DFT results

Formula  Space group  Functional  Result
FeCr2S4  C2/m  PBEsol+DMFT  electronic heat capacity coefficient γ 20.230 mJ/(mol K²)
Ni-Ag compound NiAg₆  R3̄m  PBEsol+DMFT  electronic heat capacity coefficient γ 11.396 mJ/(mol K²)
silver tin iridium sulfide AgSnIrS₃  Cmcm  r2SCAN  energy above hull 84 meV/atom; cohesive energy 4.07 eV/atom; states at Fermi level 0.06 per eV per atom; unenhanced Sommerfeld coefficient 0.84 mJ/(mol K²); density 6.76 g/cm³; formation energy with spin-orbit coupling -0.378 eV/atom
nickel tin antimonide Ni₄Sn₃Sb  Cm  PBEsol+DMFT  electronic heat capacity coefficient γ 10.768 mJ/(mol K²)